First-principles data

AgGaSi2P4 in I-42m, tetragonal was studied in HSEsol, where its computed bandgap energy equals 1.03 eV.
Within GFN1-xTB (tight binding), NbTi3N4 in Cmmm, orthorhombic is found to have a lowest zone-center optical phonon frequency (negative if imaginary) of -64.27 cm^-1.